DFT results

compound & space group & case & functional & remark & result \\
\hline
NaAg2PO4 & I-42m & - & r2SCAN & - & main component Vzz of the EFG tensor at Na -1.71 ×10²¹ V/m²; EFG asymmetry parameter η at the Na site 0.00; absolute value of the nuclear quadrupole coupling constant of sodium 4.31 MHz; max. NQR freq. (Na) 2.15 MHz; main component Vzz of the EFG tensor at Ag 15.4 ×10²¹ V/m²; EFG asymmetry parameter η at the Ag site 0.00 \\
ZrReSi & P4/nmm & (001) surface & r2SCAN & - & work function 3.21 eV \\
InAlB2P4 & #25 & - & r2SCAN & - & ΔEf -0.17 eV per atom \\
monoclinic Zn3(BO3)2 & - & - & r2SCAN & - & max. polar LO freq. 1406 cm^-1 \\
ordered Hf0.5Zr0.5O2 & #7 & La dopant on a Hf site complexed with a La dopant on a Zr site (La_Hf–La_Zr), an ordered alloy & HSE06 & the host may rearrange around La_Hf–La_Zr(+1); the host may rearrange around La_Hf(+1) & association energy ((La_Hf–La_Zr)^• formed from La_Hf^• + La_Zr^×, positive if bound) 0.84 eV \\
BaHgSb2 & #129 & - & HSE06 & - & calculated band gap 0.00 eV \\
LiAgPuBr6 & #163 & - & r²SCAN+U & - & volume magnetization μ0M 0.18 T \\
La2Pd3CuGa4 & #115 & - & r2SCAN & - & wavelength at the reflectance minimum 400 nm; reflectance at the local minimum of the reflection spectrum 35 % \\
Co6RhIr & #187 & - & r2SCAN & - & volume magnetization μ0M 1.61 T; DOS spin polarization at EF -64 % \\
Hf2Rh6C & #225 & - & HSE06 & doubtful: it includes the strain energy of another functional's geometry & ΔEf -0.92 eV per atom \\
Mn2Fe5Pt & #99 & - & PET-OMat-S (machine-learned potential) & - & ΔEf -0.01 eV per atom \\
Ba3Os5O15 & #127 & - & PBEsol & - & calculated density 9.13 g/cm³; energy relative to competing phases 68 meV atom⁻¹; DOS at the Fermi level 0.56 per eV per atom \\
BaCuScTe2Se & Cmcm & Zr on Sc's site & r²SCAN+rVV10 with HSE06 band edges & further charges may be stable & (0/1+) donor level above the valence band 0.78 eV; (0/1+) donor level below the conduction band 0.24 eV \\
KTlCdBr4 & P21/m & - & r²SCAN+rVV10 & - & average Bader volume per K atom 22.1 Å3; average Bader volume per Tl atom 32.1 Å3; average Bader volume per Cd atom 20.4 Å3; average Bader volume per Br atom 40.6 Å3 \\
AgHgGe2O6 & #15 & - & r2SCAN & - & Ag 4d electron count per atom (filled states) 9.4; occupied Ag 4d band center relative to the valence band maximum -2.70 eV; Hg 5d electron count per atom (filled states) 9.8; occupied Hg 5d band center relative to the valence band maximum -5.33 eV; Ge 4s electron count per atom (filled states) 0.5; occupied Ge 4s band center relative to the valence band maximum -8.06 eV \\
Li3CaCoN3 & #148 & - & r2SCAN & - & volume 10.9 Å³/atom \\
V4InC2S & P-6m2 & - & r2SCAN & - & G 114 GPa; Young's modulus of elasticity 282 GPa; Poisson ratio 0.24; calculated density 6.37 g/cm³; bulk modulus of elasticity 178 GPa \\
Cs4Cd5PdS8 & #5 & - & r²SCAN+rVV10 & - & calculated density 4.68 g/cm³; energy relative to competing phases 108 meV atom⁻¹; cohesive energy 3.09 eV per atom \\
Ag4MnCl7 & #1 & - & r²SCAN+U & - & average Bader charge of Ag 0.70 e; average Bader charge of Mn 1.47 e; average Bader charge of Cl -0.61 e \\
Ti2NiB3 & #63 & (151)-oriented surface, no spin & r2SCAN & - & surface formation energy 2.96 J/m^2 \\
NbWMo2B4 & #38 & - & r2SCAN & metallic, and in good metals electrons carry most of the heat & bulk modulus divided by modulus of rigidity 1.55; vl 7.68 km/s; S-wave velocity VS 4.53 km/s; mean sound velocity vm 5.02 km/s; T_Debye 681 K; minimum phonon thermal conductivity 1.9 W m⁻¹ K⁻¹ \\
CuCdAlTe3 & Cm & - & HSE06 + spin-orbit coupling & - & intrinsic carrier concentration ni at T = 900 K 5.3e+15 cm^-3 \\
NbNiCuAl & F-43m & on the lattice of ZrNiCuAl & mBEEF & - & magnetization M 0.00 μ_B/atom \\
NaTlRuF6 & #149 & - & r2SCAN & - & CBM effective mass 15.00 m_e \\